First-principles data

GGA-PBEsol predicts that MnFe₃Si₄ [R3, rhombohedral] has a magnetic moment of 0.87 μB per formula unit. r²SCAN gives Ti₁₀O₁₉ [P-1, triclinic] (remark: the magnetic order is undecided) a total magnetic moment of 2.00 μB/formula unit. r²SCAN predicts that GdPd₆Hg [Fm-3m, cubic] has a total magnetic moment of 0.00 μB per formula unit. HSE predicts that CuGaTeS [Cc, monoclinic] has a net magnetic moment of 0.00 μB per formula unit. r²SCAN gives HfTaIr₆B₈ [P-6, hexagonal] a magnetic moment of 0.00 μB/formula unit. r²SCAN gives RuB₃ [P-6m2, hexagonal] a net moment per formula unit of 0.00 μB. r²SCAN+rVV10 gives RbCuSiTe₂Se [C222₁, orthorhombic] a total magnetic moment of 0.00 μB per formula unit. r²SCAN gives ScZrAs₄ [Pmn2₁, orthorhombic] a net magnetic moment of 0.00 μB/formula unit. HSE gives Ru₂FeAl [Fm-3m, cubic] (remark: not the ground state) a total spin moment of 3.19 μB per formula unit. GGA-PBEsol predicts that PtCo₄Al₅ [P4/m, tetragonal] (remark: another spin order may be lower) has a total spin moment of 1.3 μB/formula unit. r²SCAN predicts that MgAl2TiN4 [Pc] has a net moment of 0.00 μB/formula unit. GGA-PBE gives IrPdCuSn [F-43m, cubic] a net magnetic moment of 0.00 μB per formula unit.